Computed values

Compound & Space group & Method & Result \\
\hline
In2AsP & I-42d & the study of doping limits (r²SCAN, against HSE06's band edges) & n-type Fermi-level limit below EC -1.15 eV; p-type doping limit above the VBM -0.51 eV \\
rock-salt MgS & Fm-3m & the study of doping limits (r²SCAN, against HSE06's band edges) & n-type Fermi-level limit below EC 0.10 eV; p-type doping limit above the VBM 0.03 eV \\
2H-BaNiO₃ & P6₃/mmc & the study of doping limits (r²SCAN+rVV10, against HSE06's band edges) & n-type Fermi-level limit below EC -0.12 eV \\
MgGa2Te2S2 & R-3m & the study of doping limits (r²SCAN+rVV10, against HSE06's band edges) & n-type Fermi-level limit below EC -0.12 eV; p-type doping limit above the VBM 0.46 eV; lower of the n-type and p-type doping limits -0.12 eV \\
Cu₂BeSnTe₄ & I-4 & the study of doping limits (r²SCAN, against HSE06's band edges) & n-type Fermi-level limit below EC 0.28 eV; p-type doping limit above the VBM -0.15 eV \\
Ag₂CdSnTe₄ & I-42m & the study of doping limits (r²SCAN+rVV10, against HSE06's band edges) & n-type Fermi-level limit below EC 0.12 eV; p-type doping limit above the VBM 0.07 eV; lower of the n-type and p-type doping limits 0.07 eV \\
MgHgSeS & R3m & the study of doping limits (r²SCAN+rVV10, against HSE06's band edges) & n-type Fermi-level limit below EC -0.19 eV; p-type doping limit above the VBM -0.37 eV \\
Sr5Ge2N6 & C2/c & the study of doping limits (r²SCAN, against HSE06's band edges) & n-type Fermi-level limit below EC -0.37 eV; p-type doping limit above the VBM 0.93 eV; lower of the n-type and p-type doping limits -0.37 eV \\